Task: estimate the DFT-PBEsol result for Ga2Hf5N3 (space group R-3m, rhombohedral) (compare: mixture).
Answer: PBEsol equilibrium volume 14.36 Å3/atom and E_f (PBEsol) -1.346 eV/atom